First-principles data

We ran r²SCAN on MgK2Br2Cl2 (space group I4/mmm, tetragonal) and found that its cell volume V (14 atoms) is 405.0 Å³. We ran r2SCAN+rVV10 on PdFe2S6 (space group P21/c, monoclinic) and found that its conventional cell volume (18 atoms) is 259.2 Å³ and its volume per atom is 14.40 Å³. We ran MACE-MPA-0 (machine-learned potential) on CrRhF6 (space group P-31c) and found that its volume of the unit cell is 197.2 Å³, its number of formula units Z is 2 and its volume per atom is 12.33 Å³. We ran r2SCAN+U+rVV10 on NaYMnBr6 (space group P-31c) and found that its unit cell volume (18 atoms) is 538.0 Å³. When lacunar spinel V4AlS8 (space group F-43m, cubic) is calculated with PBE+U, the unit cell volume is 983.8 Å³, the number of formula units Z is 4 and the volume per atom is 18.92 Å³. When HgZn2Se3 (space group Imm2) is calculated with PET-OMAD-S+D3(BJ) (machine-learned potential), the cell volume V (12 atoms) is 281.8 Å³. When AlSc6LuN8 (space group Pmm2, orthorhombic) is calculated with GGA-PBE, the cell volume is 183.0 Å³ and the number of formula units Z is 1. We ran PET-OMat-S (machine-learned potential) on Zn5Hg2Se2Te5 (space group R3m, rhombohedral) and found that its cell volume (hexagonal axes, Z = 3) is 1254 Å³. When Zr2S2SeTe (space group P3m1) is calculated with r2SCAN+D3(BJ), the unit-cell volume is 152.1 Å³ and the number of formula units Z is 1. We ran r2SCAN+SOC on Cu2Pt3Ba (space group P6/mmm, hexagonal) and found that its cell volume is 107.9 Å³, its number of atoms in the cell is 6 and its volume per atom is 17.98 Å³. We ran r²SCAN on TiMn2O6 (space group P1, triclinic) and found that its cell volume is 273.0 Å³ and its number of atoms in the cell is 27. We ran GGA-PBEsol on Nb5Ru6Pt (space group Immm) and found that its cell volume V (Z = 2) is 367.0 Å³. When Mo3S3Se2Te (space group Cm, monoclinic) is calculated with r2SCAN+D3(BJ), the cell volume is 361.3 Å³ and the number of atoms in the cell is 18. When Ge2Sn2S3Te (space group Cm, monoclinic) is calculated with PET-MAD-S 1.6 (machine-learned potential) (remark: doubtful: it relaxed to a cell whose proportions differ from the given one's by over 8%), the cell volume is 414.8 Å³, the number of formula units Z is 2 and the volume per atom is 25.92 Å³. We ran r2SCAN+rVV10 on Al2Ag2SeS3 (space group C2, monoclinic) and found that its unit cell volume is 347.2 Å³, its number of atoms in the cell is 16 and its volume per atom is 21.70 Å³. We ran DFT-LDA on Al2CuPd (space group Fm-3m, cubic) and found that its unit cell volume (Z = 4) is 210.9 Å³. We ran r²SCAN on Pr2Sr2O5 (space group R-3m, rhombohedral) and found that its volume of the unit cell (hexagonal axes, Z = 3) is 450.9 Å³. We ran HSE06+D3 on AuBeAgGeTe4 (space group I-4, tetragonal) and found that its conventional cell volume (16 atoms) is 429.4 Å³. When AlZr3Hf2N6 (space group C2, monoclinic) is calculated with GGA-PBEsol, the cell volume is 268.2 Å³ and the number of formula units Z is 2. We ran r2SCAN+D3(BJ) on PtTiSnSe6 (space group R3, rhombohedral) and found that its conventional cell volume (hexagonal axes, 27 atoms) is 642.0 Å³. We ran r2SCAN+rVV10 on Cd2Ba2As2O (space group P63/mmc, hexagonal) and found that its unit cell volume is 356.4 Å³, its number of formula units Z is 2 and its volume per atom is 25.46 Å³. We ran r2SCANh on BeZn7Cu16Ge8S32 (space group P-42m, tetragonal) and found that its unit cell volume (Z = 1) is 1174 Å³ and its volume per atom is 18.35 Å³. When Ni3PtFe2Cr2 (space group I4mm, tetragonal) is calculated with PET-OMat-S (machine-learned potential), the cell volume V (Z = 2) is 188.8 Å³ and the volume per atom is 11.80 Å³. When Sn2Ge3STe4 (space group Cm, monoclinic) is calculated with PET-MAD-S 1.6 (machine-learned potential), the unit cell volume is 598.6 Å³ and the number of formula units Z is 2. We ran WC on RhRuZr4 (space group P4/mmm, tetragonal) and found that its unit cell volume (Z = 1) is 112.2 Å³. When Ti3W (space group Immm) is calculated with HSEsol+SOC, the volume of the unit cell is 130.4 Å³ and the number of formula units Z is 2. When Ti3TeSe5 (space group P31m) is calculated with rVV10, the cell volume V (9 atoms) is 211.5 Å³ and the volume per atom is 23.50 Å³. When Ti5BSb3 (space group P63/mcm, hexagonal) is calculated with r²SCAN, the unit cell volume (18 atoms) is 302.2 Å³ and the volume per atom is 16.79 Å³. When Pt2Pd3Li (space group P4/mmm) is calculated with GGA-PBEsol, the unit cell volume (6 atoms) is 84.82 Å³ and the volume per atom is 14.14 Å³. When Pt2KS3 (space group R-3m, rhombohedral) is calculated with HSEsol, the cell volume V (hexagonal axes) is 817.2 Å³ and the number of atoms in the cell is 36. We ran rev-vdW-DF2 on Ta2WAl (space group Fm-3m) and found that its unit cell volume is 268.8 Å³ and its number of atoms in the cell is 16. We ran DFT-LDA on Sb3Se4 (space group R-3m, rhombohedral) and found that its volume of the conventional unit cell (hexagonal axes) is 554.2 Å³, its number of atoms in the cell is 21 and its volume per atom is 26.39 Å³.